GaBNAs (#187) was studied in PBE+D3(BJ), where its unit cell volume equals 62.74 Å³ and its number of atoms in the cell equals 4. Within PBEsol, the strontium tin telluride SrSnTe2 (#166) is found to have a unit cell volume (hexagonal axes) of 408.8 Å³ and a number of atoms in the cell of 12. Na9Sn4 intermetallic (#194) was studied in r2SCAN, where its volume of the unit cell equals 725.9 Å³ and its number of atoms in the cell equals 26. Y3AuNiCuAl3 (#174) was studied in PET-OMat-S (machine-learned potential), where its volume of the conventional unit cell equals 176.1 Å³ and its number of formula units Z equals 1. Within PBEsol, Rh7Ni5 intermetallic (#25) is found to have a unit cell volume of 148.4 Å³, a number of atoms in the cell of 12 and a volume per atom of 12.37 Å³. Mg8Cd7SnTe8Se8 (#1) was studied in HSEsol, where its volume of the unit cell equals 970.6 Å³ and its number of formula units Z equals 1. Within r²SCAN+rVV10, the tantalum molybdenum sulfide TaMoS4 (#6) is found to have a unit-cell volume (6 atoms) of 112.0 Å³. Within PET-MAD-S 1.6 (machine-learned potential), Hg2SSe (#160) is found to have a unit cell volume (hexagonal axes) of 335.3 Å³ and a number of formula units Z of 3. the titanium tantalum aluminum carbide TiTaAlC (#164) was studied in PET-OMAD-S (machine-learned potential), where its cell volume V (Z = 2) equals 111.0 Å³. Within MACE-MPA-0 (machine-learned potential), ScNbCo4 intermetallic (#216) is found to have a volume of the unit cell of 317.0 Å³ and a number of formula units Z of 4. the lithium zinc phosphide Li4ZnP2 (#160) was studied in LAK, where its cell volume (hexagonal axes) equals 300.5 Å³ and its number of formula units Z equals 3. Within PBEsol, Mg4SeTe3 (Amm2) is found to have a cell volume (16 atoms) of 503.2 Å³. Within PBEsol, CrPd4 intermetallic (#87) (remark: not the ground state) is found to have a volume of the unit cell (10 atoms) of 142.9 Å³ and a volume per atom of 14.29 Å³. the potassium vanadium fluoride K3VF6 (#166) was studied in r²SCAN+U, where its volume of the conventional unit cell (hexagonal axes, Z = 3) equals 526.8 Å³. Within PBEsol, In5N2As2Sb (#160) is found to have a unit cell volume (hexagonal axes, 30 atoms) of 710.8 Å³. cadmium chloride (#115) was studied in PBE+D3(BJ), where its volume of the unit cell (Z = 1) equals 85.22 Å³.